DFT (PBEsol) predicts that intermetallic PdGa (space group Pnma) has a conventional cell volume (Z = 4) of 119.5 Å³ and a volume per atom of 14.93 Å³.
DFT (r2SCAN) predicts that intermetallic MgAu4Zn3 (space group R3) has a conventional cell volume (hexagonal axes) of 391.4 Å³, a number of formula units Z of 3 and a volume per atom of 16.31 Å³.